Calculated properties

r²SCAN predicts that cubic erbium palladium phosphide Er₃Pd₂₀P₆ (Fm3̄m, #225) has a minimum palladium–phosphorus bond distance d_min of 2.37 Å and a minimum erbium–palladium bond distance d_min of 2.82 Å. PET-OMat-S (machine-learned potential) gives monoclinic Au-Ni compound Au₃Ni₄ (C2/m, #12) a volume per atom of 13.8 Å³ per atom. r²SCAN gives orthorhombic Sr-Ga-Al compound Sr₃Ga₈Al₃ (Immm, #71) a CIELAB lightness of 84, a CIELAB a* of 0.00, a CIE b* of -1 and a colour coordinate C* (CIELAB) of 1. r2SCAN+rVV10 gives orthorhombic ZrGeSeS₃ (Cmc2₁, #36) a nearest-neighbour S–S distance of 2.08 Å, a minimum germanium–sulfur bond distance d_min of 2.35 Å, a minimum germanium–selenium bond distance d_min of 2.45 Å and a minimum zirconium–sulfur bond distance d_min of 2.61 Å. r²SCAN predicts that monoclinic yttrium scandium zirconium nitride Y₂ScZrN₄ (P2/m, #10) has a DOS at EF of 0.15 per eV per atom. PET-MAD-S 1.6 (machine-learned potential) gives monoclinic Ta-W-Mo compound Ta₂W₂Mo (C2/m, #12) a bulk modulus B of 191 GPa. HSE gives CsKMg2Sb2 (P4mm) a theoretical VBM–CBM gap of 1.63 eV. r²SCAN gives orthorhombic yttrium germanide YGe (Pnma, #62) a DOS at EF of 0.41 per eV per atom. r2SCAN + spin-orbit coupling gives trigonal Nb₃TeI₇ (P3m1, #156) (remark: The undoped crystal's own electrons and holes change the coefficient by 10 μV/K or more up to 10¹⁹ per cm³ at 600 K and up to 10²⁰ at 900 K, and the second set's often at heavier doping and lower temperature too. Those values, of which some even have their sign reversed, hang on the gap, and on giving electrons and holes the same relaxation time. r2SCAN usually makes a gap too narrow. HSE06 gives these bands a gap of 1.08 eV) a Seebeck coefficient at zero doping and 300 K with 1/τ(E) ∝ DOS(E) of -628 μV/K, a Seebeck coefficient at zero doping and 600 K with 1/τ(E) ∝ DOS(E) of -413 μV/K and a Seebeck coefficient at zero doping and 900 K with 1/τ(E) ∝ DOS(E) of -296 μV/K. r²SCAN gives tetragonal barium rhodium platinum antimonide Ba₂Rh₃PtSb₄ (P4̄m2, #115) an Im ε_inter at ħω = 3 eV of 6.4 and an Im ε_inter at ħω = 5 eV of 8.5. r²SCAN gives tetragonal Pb₃AsClBr₂ (P4/mmm, #123) (remark: doubtful: differences from other cells or methods may come from unequal k-meshes, smearings or other settings) a single-crystal elastic constant C44 of 9.81 GPa. r²SCAN predicts that Y2FeGe2 (C2/m) has an electric field gradient Vzz at Fe of -3.05 ×10²¹ V/m² and an EFG asymmetry parameter η at the Fe site of 0.83.